Simulation summary

C4H4Li2O6 (C222_1), at 300 K; r2SCAN+rVV10; isochoric volumetric heat capacity: 2.06 MJ/(m³ K)
Na2CN2 (C2/m), at 300 K; r2SCAN; isochoric volumetric heat capacity: 2.40 MJ/(m³ K)
BaSb2B2O7 (R32), at 300 K; r2SCAN; isochoric volumetric heat capacity: 2.02 MJ/(m³ K)
CuInO5P (Pnma), at 300 K; r2SCAN; isochoric volumetric heat capacity: 2.44 MJ/(m³ K)